{"formula": "RbTaO₃", "sg": "Pm3̄m, #221", "xc": "G0W0 from r2SCAN, with spin-orbit coupling where it matters, averaged at 300 K, over all directions", "mean G₀W₀ electron effective mass [m_e]": 0.47}